First-principles data

* WSeTe/MoSSe bilayer: r²SCAN+rVV10 with HSE06 band edges ΔE_c (WSeTe relative to MoSSe) 0.421 eV
* triclinic barium iridium bismuth oxide Ba2IrBiO6 in P-1, triclinic: r²SCAN (remark: doubtful) volume 15.3 A^3/atom
* rhombohedral rubidium indium titanium chloride RbIn2TiCl6 in R3, rhombohedral, under biaxial strain of -1.5% in the (0001) plane: r²SCAN electronic density of states near the Fermi level (within about 0.2 eV) 0.493 states/eV per atom, spin polarization P close to the Fermi level 100 %, maximum local spin moment 0.822 Bohr magnetons
* MgMn2C in P63/mmc, double counting: fixed, bands: pbesol, kelvin: 600: PBEsol+DMFT at 600 K with a fixed double counting spectral weight on magnetic ions normalised to the total at the poorer edge of the DMFT energy gap, assigned 0 if there is no gap or a broad band sets it 0.00 %
* monoclinic Ti-Al compound TiAl5 in C2/m, monoclinic: HSE theoretical bandgap 0.00 eV
* Na2PbCdCl6 in R3, +1.5% uniaxial strain along [1-100]: GGA-PBEsol lowest optical-branch frequency at the BZ center (negative for an imaginary mode) 59.51 cm-1, ⟨ε_∞⟩ 3.501, n_∞ (orientational average) 1.871
* tetragonal Ba2 O1 Se1 in P4/nmm, tetragonal: r²SCAN+rVV10 mean Ba Bader volume 27.2 Å^3, mean O Bader volume 15.6 Å^3, mean Se Bader volume 46.2 Å^3
* CaAuZn3 in Cmcm: r²SCAN product of resistivity and electron mean free path along the least favourable axis 13.4 ×10⁻¹⁶ Ω m²
* Fe5Co4Ge in C2/m: r²SCAN product of resistivity and electron mean free path along the least favourable axis 16.9 ×10⁻¹⁶ Ω m², degree of spin polarization of the current 88 %
* triclinic La2 Mg2 O12 Sb1 Sr2 Ta1 in P1, triclinic: r²SCAN+U, scaled to measurement r2SCAN+U-derived photon energy of Mn(II) emission 1.55 eV
* BaNpVO6 in P312: r²SCAN absolute value of the spin moment μ_S at the Np site (SOC included) 1.10 Bohr magnetons, absolute value of the spin moment μ_S at the V site (SOC included) 0.69 Bohr magnetons, total spin magnetic moment with spin-orbit coupling 1.92 μB per formula unit
* CsVP2S7 in C2: r²SCAN highest phonon frequency ω_max 625 cm-1, highest zone-centre LO frequency 618 cm-1, average phonon frequency ⟨ω⟩ 249 cm-1, Debye temperature from the first moment of the phonon density of states 478 K, maximum phonon gap 62 cm-1, vibrational zero-point energy 46.4 meV atom⁻¹
* monoclinic ordered Sc2Te2.5S0.5 in C2/m, monoclinic: r²SCAN+rVV10 Fermi-level density of states g(E_F) in the presence of SOC 0.19 per eV per atom
* triclinic yttrium magnesium manganese oxide Y4MgMn3O12 in P-1, triclinic: r²SCAN+U n(Y 4d) per atom summed over filled states 1.2, centroid of the occupied Y 4d PDOS (E_VBM = 0) -4.35 eV, n(Mn 3d) per atom summed over filled states 4.9, centroid of the occupied Mn 3d PDOS (E_VBM = 0) -4.57 eV, n(O 2p) per atom summed over filled states 5.0, centroid of the occupied O 2p PDOS (E_VBM = 0) -3.83 eV
* tetragonal Nb-Ru-Cu compound Nb3Ru4Cu in I4/mmm, tetragonal: GGA-PBEsol lowest optical-branch frequency at the BZ center (negative for an imaginary mode) 81.03 cm-1, ρ_ab (phonon-limited, 300 K) 34.89 μΩ·cm, c-axis ρ_e-ph at 300 K 33.25 μΩ·cm, EPC constant λ 0.627, 300 K electron mean free path 13.53 nm
* monoclinic potassium thallium chloride KTl5Cl6 in C2/m, monoclinic: r²SCAN+rVV10 band-gap shift per unit pressure -135 meV/GPa, theoretical band-gap deformation potential dE_g/d ln V 3.23 eV, theoretical volume deformation potential of the minimum direct band gap 3.12 eV, bulk modulus 23.8 GPa
* monoclinic F4 Ge2 O1 in Cc, monoclinic: r²SCAN+rVV10 and r²SCAN dimensionless Fröhlich coupling strength for electrons 7.59, hole–LO-phonon Fröhlich coupling α_h 15.8, mean LO phonon frequency ω_LO 37 meV
* monoclinic S3 Sb4 Se1 Te2 in Cm, monoclinic: optB88-vdW theoretical maximum gap around the Fermi energy 0.241 eV, theoretical electronic gap between occupied and empty levels 0.241 eV
* tetragonal scandium platinum germanide ScPt7Ge2 in I4/mmm, tetragonal: r²SCAN with the coupling to phonons linear specific heat coefficient at the r2SCAN level 7.28 mJ/(mol K²)
* Ba(PF6)F in P-1, K on Ba's site: r²SCAN with HSE06 band edges (remark: further charges may be stable) ZPL of the conduction-band-to-defect transition (initial charge state 0) 5.89 eV, Franck–Condon relaxation energy on electron trapping by the 0 charge state 2.81 eV, avg. phonon energy (e⁻ capture at q = 0) 47 meV, lower bound on the Huang–Rhys factor S for electron capture in charge state 0 60.4, classical ΔE_b for nonradiative electron capture at charge 0 0.84 eV, vertical emission energy for radiative electron capture by the 0 state 3.08 eV
* monoclinic Bi1 La3 N1 Se1 in P21/m, monoclinic: r²SCAN+rVV10 volume 31.0 A^3/atom
* trigonal lithium niobium fluoride Li2NbF6 in P-31m, trigonal: r²SCAN density of states effective mass for electrons 16 mₑ, conduction band effective density of states N_c at 300 K 1.6e+21 cm⁻³, spacing of the two lowest conduction bands in the spin channel of the CBM 0.00 eV, valence band DOS mass 20 mₑ, effective density of states at the valence band edge at 300 K 2.3e+21 cm⁻³, energy separation to the next valence band of the same spin 0.00 eV
* orthorhombic calcium aluminum chromium oxide Ca2AlCrO5 in Ima2, orthorhombic: r²SCAN+U shifted to the HSE06 gap index of refraction for a-polarized light (589 nm) 1.85, index of refraction along b at a wavelength of 589 nm 1.91, refractive index for 589 nm light polarised parallel to the c-axis 1.89
* tetragonal Cu-Au-Sn compound Cu2Au2Sn in P4/mbm, tetragonal: r²SCAN n(Cu 3d) per atom summed over filled states 9.8, E_F-referenced center of mass of the occupied Cu 3d partial DOS -2.92 eV, n(Au 5d) per atom summed over filled states 9.7, E_F-referenced center of mass of the occupied Au 5d partial DOS -4.77 eV, n(Sn 5s) per atom summed over filled states 1.7, E_F-referenced center of mass of the occupied Sn 5s partial DOS -7.30 eV